First-principles data

Task: estimate the DFT (r2SCAN) result for vanadium disilicide (VSi2) (#180) (on the lattice of HfSi2).
Answer: DOS within ~0.2 eV of EF 0.618 states/eV per atom